cubic CeF₆Mg in Fm-3m, cubic (compare: mixture) was studied in DFT (LDA), where its computed band gap in LDA equals 3.10 eV.
orthorhombic BaIn₆ in Cmmm, orthorhombic was studied in DFT (PBEsol), where its density equals 6.79 g/cm³ and its states at Fermi level equals 0.47 per eV per atom.
Within DFT (PBEsol), ThSe in Fm-3m is found to have a resistivity at 300 K of 13 μΩ cm.
tetragonal Rh₂Si₂Th in I4/mmm, tetragonal was studied in phonons alone in r²SCAN, at 300 K, where its mean free path of electrons at 300 K in r2SCAN equals 7.9 nm.
orthorhombic CsNi₂Se₂ in Cmmm, orthorhombic was studied in DFT (r2SCAN), where its density equals 5.77 g/cm³, its energy above competing phases equals 75 meV/atom, its cohesive energy equals 3.64 eV/atom and its states at Fermi level equals 0.55 per eV per atom.
double perovskite F₆GaK₂Na was studied in DFT (r2SCAN), where its electronic permittivity equals 2.02.
ZB AsGa was studied in hybrid DFT (HSE06), where its computed band gap equals 1.4 eV. As measured, it has a band gap of 1.4 eV (zincblende).
cubic In₂Zn in Fm-3m, cubic (in the unit cell of AuIn₂) was studied in DFT (PBEsol), where its resistivity at 300 K equals 9 μΩ cm.
A (110) slab of cubic AlAuGa in F-43m, cubic (t_film = 8.6 Å) was studied in DFT (PBE), where its surface energy equals 0.9 J/m2.
rhombohedral Br₃Cs₄I₃Mg in R3c, rhombohedral was studied in DFT (r2SCAN), where its density equals 3.83 g/cm³, its energy above competing phases equals 38 meV/atom and its cohesive energy equals 2.91 eV/atom.
Within r²SCAN+rVV10, orthorhombic CsCuMg₂Te₃ in Ama2, orthorhombic is found to have a lowest optical vibration of 29 cm⁻¹, a highest vibration at Γ, with the longitudinal shift of 318 cm⁻¹ and a frequency of Cs in step with its own copies of 39 cm⁻¹.
Within DFT (r2SCAN), hexagonal NbSe₄W in P-6m2, hexagonal (-3.6% biaxial (0001) strain at constant perpendicular cell length) is found to have a density of states within about 0.2 eV of the Fermi level of 0.460 states/eV per atom.
Within DFT (PBEsol), orthorhombic AsAuK₂ in Cmcm, orthorhombic (+2% biaxial (001) strain at constant perpendicular cell length) (remark: doubtful) is found to have a static dielectric constant of 14.
Within r²SCAN+D3(BJ), trigonal Al₃AsN₂ in P3m1, trigonal is found to have a computed band gap of 0.0 eV.
Within r²SCAN+rVV10, monoclinic P₂Se₆Sn₂ in P2₁/c, monoclinic is found to have a formation energy of -0.3 eV/atom.
tetragonal BHfIrOs₂ in P4/mmm, tetragonal was studied in DFT (r2SCAN), where its volume equals 14 Å³/atom.